First-principles data

formula & space group & functional & result \\
\hline
Pt1 Ta1 & P4/mmm, #123 & r2SCAN & Bader volume averaged over Ta sites 13.4 Å3; Bader volume averaged over Pt sites 18.8 Å3 \\
As1 La3 O6 & Cmc21, #36 & r2SCAN & Bader volume averaged over La sites 19.5 Å3; Bader volume averaged over As sites 17.2 Å3; Bader volume averaged over O sites 15.7 Å3 \\
Ag3 Pd2 Y2 & C2/m, #12 & r2SCAN & Bader volume averaged over Y sites 15.9 Å3; Bader volume averaged over Pd sites 23.6 Å3; Bader volume averaged over Ag sites 20.9 Å3 \\
beta-NiZn & Pm-3m & r2SCAN & Bader volume averaged over Ni sites 12.0 Å3; Bader volume averaged over Zn sites 11.1 Å3 \\